Calculated properties

According to HSE, AlGeS3 (space group R-3) has a theoretical E_gap of 2.80 eV.
At the PET-OMAD-S (machine-learned potential) level, Hg2ZnTe3 (space group I-4m2, tetragonal) shows a formation energy of -0.21 eV per atom.
At the r²SCAN level, a neutral Hf vacancy (4-fold site) in Hf2SnSiO8 (space group I-4m2) (48-atom cell, from the pure elements) (remark: doubtful: it includes the strain energy of another functional's geometry) shows a formation energy E_f of 18.38 eV.
At the PET-MAD-S 1.6 (machine-learned potential) level, 2H-Ag shows a softest optical mode frequency at q = 0 (negative if unstable) of 66.91 1/cm.
At the PBE+D3(BJ) level, an ultrathin sheet of SbScSe2Te (space group R3m, rhombohedral) (3 layers) shows a cleavage energy of 0.59 J m⁻².
According to r²SCAN, FeTe (space group Amm2, orthorhombic) has a net spin moment of 0.00 μB per atom.
According to r²SCAN, Li3W2N4 (space group R-3m, rhombohedral) has a volumetric mass density of 8.27 g/cm3, a cohesion energy of 5.10 eV per atom and a Fermi-level density of states of 0.134 per eV per atom.
At the HSE level, NaLi2H3 (space group Immm, orthorhombic) shows a theoretical E_gap of 3.44 eV.